First-principles data

r2SCAN predicts that CaAu<sub>2</sub>GeSe<sub>2</sub>S<sub>2</sub> [#5] has a refractive index n<sub>b</sub> (E ∥ b) of 2.450, an index of refraction (polarization at polar angle 57° from z, azimuth 0° from x) of 2.537 and an index of refraction (polarization at polar angle 33° from z, azimuth 180° from x) of 2.760.
r2SCAN gives CaSi<sub>6</sub>N<sub>8</sub> [#44] a refractive index n<sub>a</sub> (E ∥ a) of 2.051, a refractive index n<sub>b</sub> (E ∥ b) of 2.047 and a refractive index n<sub>c</sub> (E ∥ c) of 2.096.
r2SCAN gives Cd5TeS4 [I-4m2] a refractive index n<sub>⊥</sub> for polarisation normal to c of 2.466 and a refractive index n<sub>c</sub> (E ∥ c) of 2.432.
r2SCAN predicts that MgGaAlTeSe3 [P1] has an index of refraction (polarization at polar angle 85° from z, azimuth 52° from x) of 2.401, an index of refraction (polarization at polar angle 74° from z, azimuth −39° from x) of 2.415 and an index of refraction (polarization at polar angle 17° from z, azimuth 158° from x) of 2.466.